crystal	space group	functional	energy above the hull (EAH) [meV per atom]	E$_{coh}$ [eV per atom]	density of states at the Fermi level [per eV per atom]	band value of the electronic specific heat coefficient [mJ/(mol K²)]	density [g/cc]	heat of formation with spin-orbit effects included [eV per atom]
Ca$_{3}$Au$_{2}$	R-3	r²SCAN	0.0	3.37	0.53	6.25	6.17	-0.761